Simulation summary

Compound & Space group & Functional & Magnetic moment at the Ti site [Bohr magnetons] \\
\hline
MgInTiCl6 & Cc & r2SCAN+U+rVV10 & 0.84 \\